Compound & Space group & Case & Theory & DMFT band gap in the paramagnetic phase [eV] & Largest long-lived local moment along one axis in paramagnetic DMFT [Bohr magnetons] & Largest equal-time local moment along one axis in DMFT [Bohr magnetons] \\
\hline
cubic Ba2 O6 Ru1 Ta1 & #225 & double counting: following, bands: pbesol, kelvin: 600 & PBEsol+DMFT at 600 K, paramagnetic & 0.4 & 0.88 & 1.38 \\